DFT results

compound & space group & theory & sunlight absorbed by an opaque piece [%] & daylight through a 10 nm film [%] & width of hyperbolic range [eV] & mean interband ε2 from 800 to 2500 nm \\
\hline
Sr2NiO3F & I4mm & r2SCAN+U & 80 & 83 & 0.06 & 7.1 \\
Tl2Cu2SeS3 & C2 & r2SCAN & 65 & 52 & 0.00 & 12 \\
TiRu3P2 & Pmc21 & r2SCAN & 43 & 14 & 0.00 & 29 \\
LaPdAs & P63/mmc & r2SCAN & 54 & 27 & 0.00 & 5.1 \\
Sr2PdCuN & P4/mmm & r2SCAN & 56 & 29 & 0.00 & 12 \\
NiPt2Se6 & C2/m & r2SCAN+rVV10 & 54 & 25 & 0.00 & 12 \\